AuBe (Pm-3m) was studied in GGA-PBE, where its unit cell volume equals 26.18 Å³ and its number of atoms in the cell equals 2.
Within r2SCAN+rVV10, GaNiTe₂ (#166) is found to have a unit cell volume (hexagonal axes, 24 atoms) of 551.0 Å³.